Q: What does HSE06 give for Cs3Ag2CoCl9 (space group P-3m1, No. 164)?
A: The calculated band gap E_g is 0.00 eV.

Q: What does r2SCAN give for Ti4SnGeN2 (space group P-6m2, No. 187)?
A: The calculated band gap E_g is 0.00 eV.

Q: What does r2SCAN+U give for LiCrW2O8 (space group C2/c, No. 15)?
A: The calculated band gap E_g is 2.66 eV.

Task: estimate the HSE06 result for WMoTeSe3 (space group P-6m2, No. 187).
Answer: calculated band gap E_g 0.88 eV

Q: What does r2SCAN give for K3Cu2MgF9 (space group P4/mmm, No. 123)?
A: The calculated band gap E_g is 0.00 eV.

Q: What does MGGAC give for LuAuSnS3 (space group Cmcm)?
A: The calculated band gap E_g is 1.00 eV.

Task: estimate the HSE06 result for BaLiCuO2 (space group Imma, No. 74) (1/1 SL).
Answer: calculated band gap E_g 3.49 eV

Task: estimate the HSE06 result for RaAl2Si2O8 (space group P-3).
Answer: calculated band gap E_g 6.43 eV